Simulation summary

Task: estimate the r²SCAN+rVV10 shifted to the HSE06 gap result for AsP3 (Pm).
Answer: refractive index n for 589 nm light polarised at 21° to the c axis 3.39, refractive index at 589 nm in a direction 35° from the a axis 3.85 and n_b(589 nm) 4.02

Q: What does r²SCAN+rVV10 shifted to the HSE06 gap give for C18H15ClN2O2 (P-1)?
A: The real part of the refractive index at 589 nm with the electric field 48° off the b axis is 1.66, the real part of the refractive index at 589 nm with the electric field 43° off the b axis is 1.88 and the refractive index n for 589 nm light polarised at 52° to the c axis is 1.98.